formula; method; work of interfacial separation [J/m^2]; d_min (film–substrate) [Å]; interfacial dipole energy [eV]
PbSe(100)/AgCl(100); r2SCAN+rVV10; 0.572; 2.87; -0.810